First-principles data

crystal	symmetry	functional	remark	result
Al1 Ga3 Se8 Zn2	R-3m	PBEsol	-	cell volume V (hexagonal axes) 901.0 Å³; number of formula units Z 3; volume per atom 21.45 Å³
Rb2 Sb2 Ti1	Ibam	HSE06	-	cell volume V 822.1 Å³; number of formula units Z 4
Cu1 Te4 Zn3	P-43m	PET-OMat-S (machine-learned potential)	-	cell volume V 227.0 Å³; number of atoms in the cell 8
As2 Co1 Ni1	P-3m1	r2SCAN	-	cell volume V (4 atoms) 55.04 Å³
ordered K2LiAs0.5Sb0.5	Amm2	HSE06	-	cell volume V (16 atoms) 529.8 Å³; volume per atom 33.11 Å³
Al2 F9 In1	P4/mmm	PBEsol	doubtful	cell volume V 167.8 Å³; number of formula units Z 1
Cu1 S1 Se1 Zn1	P3m1	SevenNet-l3i5 (machine-learned potential)	-	cell volume V 81.55 Å³; number of atoms in the cell 4
Ga3Al2P2Sb3	R3m	PBEsol	-	cell volume V (hexagonal axes, 30 atoms) 752.8 Å³; volume per atom 25.09 Å³
Eu1 Fe2 Ga9	P6/mmm	PBE+U	-	cell volume V 213.1 Å³; number of atoms in the cell 12
Mg1 Ni5 Sn1	P4/mmm	HSEsol	-	cell volume V 90.15 Å³; number of atoms in the cell 7
Be2 Hg1 Te4 Zn1	Cm	HSE06	-	cell volume V 432.4 Å³; number of formula units Z 2
H6 Na3 O7 Ta1	R3	MACE-MPA-0 (machine-learned potential)	-	cell volume V (hexagonal axes) 530.4 Å³; number of atoms in the cell 51
ordered Sc0.5Ga0.25Al0.25N	C2/m	MACE-MPA-0 (machine-learned potential)	-	cell volume V (16 atoms) 164.2 Å³
Cr1 Fe1 O7 P1	P1	r2SCAN+U	-	cell volume V 125.1 Å³; number of formula units Z 1
ordered Sn0.5Si0.5O2	C2	MACE-MPA-0 (machine-learned potential)	-	cell volume V 450.1 Å³; number of atoms in the cell 24
Ga2 Nb3 Ru3	R3m	HSE06	-	cell volume V (hexagonal axes) 362.3 Å³; number of formula units Z 3; volume per atom 15.10 Å³